Simulation summary

With r2SCAN, we obtain for LiPuOTe (P4/nmm) a Pu spin moment magnitude (with SOC) of 4.23 Bohr magnetons and a net spin moment with SOC of 4.84 μB per formula unit. With r²SCAN+rVV10 with HSE06 band edges, we obtain for substitutional F on the Te site in BiGaTe (Cm) (crystallographic site 2a located at 0.25, 0, 0.68) a zero-phonon line for hole capture in charge state 0 of 0.86 eV and a d$_{FC}$ (hole capture, initial charge state 0) of 0.59 eV.